Task: estimate the PBEsol + spin-orbit coupling result for 1T-silicon ditelluride.
Answer: ω_p (E ∥ a) 4.4 eV and plasma energy along the c axis 2.2 eV

Task: estimate the OFR2 result for Co2Ga3Ni (P4/mmm).
Answer: N(E) within ~0.2 eV of E_F 0.478 states/eV per atom

Q: What does PBEsol give for W5Mo3 (P-4m2)?
A: The lowest optical phonon frequency at Γ (imaginary shown as negative) is 98.47 cm⁻¹, the phonon resistivity ρ_ph perpendicular to c at T = 300 K is 15.76 μΩ cm, the phonon contribution to the c-axis resistivity at 300 K is 16.14 μΩ cm, the λ_ep is 0.305 and the electron mean free path λ (300 K) is 8.981 nm.

Task: estimate the r2SCAN+rVV10 result for Tl3BiSe4 (R-3m).
Answer: interband transition threshold 0.46 eV, opaque-surface solar absorptance α_sol 53 %, fraction of daylight transmitted by a 10-nm-thick film 23 %, hyperbolic bandwidth 0.00 eV and mean imaginary dielectric constant ε₂ due to interband transitions at wavelengths of 800 to 2500 nm 13

Q: What does r2SCAN give for Sc2Rh4InGa (P4/mmm)?
A: The total e–ph coupling constant is 0.07, the Σλ_ν/λ for the three lowest phonon branches (ν = 1–3) is 19 %, the superconducting transition temperature is 0.00 K, the superconducting Tc from anisotropic theory is 0.00 K, the electronic heat capacity coefficient renormalised by electron-phonon coupling is 2.9 mJ/(K² mol of formula units) and the total DOS at the Fermi level (both spins) is 0.14 per eV per atom.

Q: What does PBEsol, with the gap widened to HSE06's give for chalcopyrite lithium indium telluride (carriers: electrons)?
A: The electronic dielectric constant with a scissor shift to the HSE06 band gap is 6.4 and the total (electronic + ionic) dielectric constant with the gap shifted to that of HSE06 is 9.1.

Task: estimate the r2SCAN+rVV10 result for C8H12F6N4O6S2Zn (P-1).
Answer: a-axis hole mass m_h,a 8.2 mₑ

Q: What does PBEsol give for CsCuK4O2Se (P4/mmm) (-1.5% uniaxial deformation along [001])?
A: The lowest optical phonon frequency at Γ (imaginary shown as negative) is 50.63 cm⁻¹.

Task: estimate the SCAN+rVV10 result for the (11-20) facet of LaRbS2 (R-3m) (4.3 Å thick layer) (remark: doubtful: it includes the strain energy of another functional's geometry).
Answer: surface formation energy 0.61 J/m^2

Task: estimate the r2SCAN+rVV10 result for AsAuCuP3 (P-1).
Answer: net magnetic moment μ 0.00 μ_B/atom

Task: estimate the r2SCAN+rVV10 result for CuAlTe2 (copper aluminum ditelluride) (I-42d).
Answer: formation energy -0.40 eV/atom

Task: estimate the r2SCAN+rVV10 result for Pt3Se2 (Cmmm).
Answer: D_calc 12.08 g/cc, decomposition energy ΔE_d (compound minus competing phases) 107 meV/atom, cohesion energy 4.97 eV/atom and density of states at the Fermi level 0.32 per eV per atom